## glassy Zr₀.₃₃₃₃O₀.₆₆₆₇, H at an interstitial site, mean value for the sites sampled
HSE06 results
remark: this method missed its lab check; a learned potential made the glass; only 1 of 12 sites gave a value
vertical CTL (0 → +1) vs. VBM: 3.49 eV
EC − Et, vertical transition 0 → +1: 1.77 eV